amorphous Mo72Al28 by r2SCAN (remark: a learned potential made the glass; some cells are partly ordered; this method failed its lab check) -> total thermal conductivity λ at T = 100 K 2.20 W/(m·K), total thermal conductivity λ at T = 150 K 3.12 W/(m·K), total thermal conductivity λ at T = 200 K 3.99 W/(m·K), total thermal conductivity λ at T = 250 K 4.84 W/(m·K), total thermal conductivity λ at T = 400 K 7.38 W/(m·K), total thermal conductivity λ at T = 500 K 9.11 W/(m·K)
non-crystalline nickel-zirconium-tungsten-nitrogen (55 at.% Ni, 26 at.% Zr, 9 at.% W and 10 at.% N) by r2SCAN (remark: a learned potential made the glass; this method failed its lab check) -> total thermal conductivity λ at T = 100 K 1.70 W/(m·K), total thermal conductivity λ at T = 150 K 2.40 W/(m·K), total thermal conductivity λ at T = 200 K 3.07 W/(m·K), total thermal conductivity λ at T = 250 K 3.72 W/(m·K), total thermal conductivity λ at T = 400 K 5.66 W/(m·K), total thermal conductivity λ at T = 500 K 6.96 W/(m·K)
amorphous tungsten-silicon (67 at.% W and 33 at.% Si) by r2SCAN (remark: a learned potential made the glass; this method failed its lab check) -> total thermal conductivity λ at T = 600 K 8.97 W/(m·K)
amorphous nickel-silicon (61 at.% Ni and 39 at.% Si) by r2SCAN (remark: a learned potential made the glass; this method failed its lab check) -> total thermal conductivity λ at T = 100 K 1.84 W/(m·K), total thermal conductivity λ at T = 150 K 2.63 W/(m·K), total thermal conductivity λ at T = 200 K 3.36 W/(m·K), total thermal conductivity λ at T = 250 K 4.07 W/(m·K), total thermal conductivity λ at T = 400 K 6.14 W/(m·K), total thermal conductivity λ at T = 500 K 7.51 W/(m·K)